Simulation summary

crystal & space group & theory & result \\
\hline
TiMo₃ intermetallic & P4/mmm & r²SCAN & lowest Γ-point phonon frequency excluding acoustic modes (imaginary reported as negative) 188.4 1/cm; phonon contribution to the basal-plane electrical resistivity at 300 K 7.923 uOhm cm; ρ_ph(300 K) along c 7.707 uOhm cm; e-ph coupling constant 0.406; electron mean free path at 300 K 9.168 nm \\
BiCO₃F & Fdd2 & HSE & atomic volume 22.0 A^3/atom \\